Computed values

rSCAN gives FePbGe in P42/mcm a density of states within about 0.4 eV of the Fermi level of 0.567 states/eV per atom, a spin polarisation near the Fermi level of -30.76 % and a largest spin moment on one atom of 2.804 μB.
BEEF-vdW gives the neutral silver self-interstitial in Mg3Y3AuAgCu in No. 143 (27-atom simulation cell) a density of states within about 0.4 eV of the Fermi level of 0.734 states/eV per atom.